First-principles data

According to r²SCAN+rVV10, YPdAs (P4/nmm) has a total spin moment per formula unit of 0.00 μB.

According to HSEsol, Pd<sub>4</sub>Pt<sub>3</sub>Co (C2/m) has a total spin moment per formula unit of 4.97 μB.

At the r2SCAN meta-GGA level, GdBO3 (C2/c) (remark: the magnetic order is undecided) shows a total spin moment per formula unit of 0.00 μB.

At the HSE06 hybrid DFT level, HgLu<sub>2</sub>F<sub>8</sub> (Ama2) shows a total spin moment per formula unit of 0.00 μB.

According to r2SCAN meta-GGA, TmNaF<sub>4</sub> (Cmcm) (remark: 4f moments left out) has a total spin moment per formula unit of 0.00 μB.

At the r2SCAN meta-GGA level, Ba2OI2 (Ibam) shows a total spin moment per formula unit of 0.00 μB.

According to r2SCAN meta-GGA, MgSb<sub>4</sub>O<sub>8</sub> (P1) has a total spin moment per formula unit of 0.00 μB.

At the r2SCAN meta-GGA level, Sc2O2Te (I4/mmm) shows a total spin moment per formula unit of 0.00 μB.

At the r²SCAN+U+rVV10 level, VTlCl<sub>3</sub> (Pnma) shows a total spin moment per formula unit of 0.00 μB.

At the r²SCAN+rVV10 level, SnTaS2 (P63/mmc) shows a total spin moment per formula unit of 0.00 μB.

At the HSE06 hybrid DFT level, Ni<sub>7</sub>Co<sub>5</sub> (Cmmm) shows a total spin moment per formula unit of 15.45 μB.

According to PBE+D3(BJ), Ti<sub>2</sub>I<sub>3</sub>Br<sub>3</sub> (Pm) has a total spin moment per formula unit of 0.31 μB.

At the r2SCAN meta-GGA level, NiCo<sub>3</sub> (P6<sub>3</sub>/mmc) shows a total spin moment per formula unit of 6.06 μB.

According to PW91, FePtCo (P3m1) (remark: another spin order may be lower) has a total spin moment per formula unit of 4.72 μB.

At the r2SCAN meta-GGA level, ThLiON (Pnma) shows a total spin moment per formula unit of 0.00 μB.

According to DFT (PBE), MnMoO<sub>4</sub> (Cmmm) has a total spin moment per formula unit of 4.17 μB.